Calculated properties

When Ag2Br8Ta (No. 10) is calculated with r2SCAN+rVV10, the ΔE_hull is 52 meV/atom, the E_coh is 3.10 eV atom⁻¹, the DOS(E_F) is 0.14 per eV per atom, the band-structure Sommerfeld coefficient γ_band is 3.6 mJ/(mol K²), the mass density is 5.40 g/cm^3 and the ΔE_f with SOC is -0.687 eV atom⁻¹.
When GaHfIrRu (No. 216) is calculated with PBEsol+DMFT, the electronic specific-heat coefficient γ is 0.716 mJ/(mol K²).